Calculated properties

The Mössbauer hyperfine parameters of 197Au in Sr3AuN (strontium gold nitride) (No. 221) was studied in r²SCAN+rVV10, where its gold quadrupole splitting Δ equals 0.00 mm/s. Within r²SCAN, the Mössbauer hyperfine parameters of 119Sn in Mn-Sn compound Mn2Sn (No. 62) is found to have a tin quadrupole splitting Δ of -0.73 mm/s, an electric field gradient (EFG) Vzz at tin nuclei of 8.77 ×10²¹ V/m² and a quadrupole asymmetry parameter for tin of 0.01.